Calculated properties

Task: estimate the DFT-PBE result for Co2GeSi (space group P21).
Answer: cell volume 93.23 Å³ and number of atoms in the cell 8

Task: estimate the SevenNet-l3i5 (machine-learned potential) result for MgO (space group Fm-3m).
Answer: cell volume 77.02 Å³ and number of formula units Z 4

Q: What does DFT-r2SCAN give for Pd6O3BrCl5 (space group I-4m2)?
A: The cell volume (60 atoms) is 1211 Å³.

Q: What does DFT-PBEsol give for LiSr2PO (space group P4/mmm)?
A: The cell volume is 99.79 Å³ and the number of atoms in the cell is 5.

Q: What does r2SCAN+rVV10 give for SrO2 (space group C2/c)?
A: The cell volume is 175.1 Å³, the number of atoms in the cell is 12 and the volume per atom is 14.59 Å³.

Q: What does SCAN give for Ga4AsP3 (space group P-43m) (remark: doubtful: the cell isn't fully relaxed)?
A: The cell volume is 166.2 Å³, the number of formula units Z is 1 and the volume per atom is 20.78 Å³.

Q: What does DFT-r2SCAN give for Zr5Al (space group Cmmm)?
A: The cell volume is 262.1 Å³, the number of atoms in the cell is 12 and the volume per atom is 21.84 Å³.

Task: estimate the EAM (force field) result for W4Ta (space group I4/mmm).
Answer: cell volume 161.9 Å³ and number of atoms in the cell 10

Task: estimate the r2SCAN+rVV10 result for NaC2H3N4·2H2O (space group P-1).
Answer: cell volume 284.8 Å³ and number of formula units Z 2

Task: estimate the AM05 result for CeCuGe (space group P63/mmc).
Answer: cell volume (6 atoms) 117.4 Å³ and volume per atom 19.56 Å³

Task: estimate the r2SCAN+D3(BJ) result for PdO2F5 (space group P1).
Answer: cell volume (Z = 1) 97.90 Å³

Task: estimate the r2SCAN+rVV10 result for SnHgK (space group P63/mmc).
Answer: cell volume (Z = 2) 200.0 Å³